| compound | space group | functional | result |
|---|---|---|---|
| Au(001) bonded to Si-ended Mo5Si3(110) | - | r2SCAN+rVV10 | W_sep 2.59 J m-2; interfacial work of adhesion (bounded above by 2γ of the metal) 2.59 J m-2; film–substrate separation 1.60 Å |
| LaCoRh2Ga4 | R-3m, #166 | DFT (r2SCAN) | partial DOS of La 5d states at EF per eV and La atom 0.67; partial DOS of La 4f states at EF per eV and La atom 0.078; partial DOS of Co 3d states at EF per eV and Co atom 0.72; partial DOS of Rh 4d states at EF per eV and Rh atom 0.40; partial DOS of Ga 4s states at EF per eV and Ga atom 0.019; partial DOS of Ga 4p states at EF per eV and Ga atom 0.23 |
| La2Ni3Ge | P-6m2, #187 | HISS+SOC | mean density of states in a window of roughly ±0.2 eV centred on EF 0.393 states/eV per atom |
| sulvanite-type copper niobium sulfide | - | ensemble Monte Carlo (on r2SCAN's valleys corrected by HSE06) | electron drift velocity vd at E = 100 kV/cm 0.36 10⁷ cm/s |